First-principles data

Crystal & Symmetry & Method & Remark & Result \\
\hline
GeSb4S7 & P21/m & r²SCAN + SOC & The undoped crystal's own electrons and holes change the coefficient by 10 μV/K or more up to 10¹⁸ per cm³ at 900 K, and the second set's often at heavier doping and lower temperature too. Those values hang on the gap, and on giving electrons and holes the same relaxation time. r2SCAN usually makes a gap too narrow. HSE06 gives these bands a gap of 1.58 eV & S (undoped, highest-σ direction, 600 K) -718 uV/K; S (undoped, highest-σ direction, 900 K) -470 uV/K; thermoelectric power of the undoped crystal along its second-best conducting axis at 600 K 87 uV/K; undoped Seebeck coefficient along the third-best conducting direction at 600 K -315 uV/K \\
Cu2ZnSnSe3S & Cm & r²SCAN + SOC & The undoped crystal's own electrons and holes change the coefficient by 10 μV/K or more up to 10¹⁹ per cm³ at 300 K, up to 10²⁰ at 600 K and up to 10²⁰ at 900 K, and the second set's often at heavier doping and lower temperature too. Those values, of which some even have their sign reversed, hang on the gap, and on giving electrons and holes the same relaxation time. r2SCAN usually makes a gap too narrow. HSE06 gives these bands a gap of 0.68 eV & undoped Seebeck coefficient along the third-best conducting direction at 300 K -88 uV/K; undoped Seebeck coefficient along the third-best conducting direction at 600 K -65 uV/K; undoped Seebeck coefficient along the third-best conducting direction at 900 K -47 uV/K \\